Computed values

- USbS4 (P2/m): r2SCAN+rVV10 sizes of spin moments (with spin-orbit coupling, U) 1.10 μB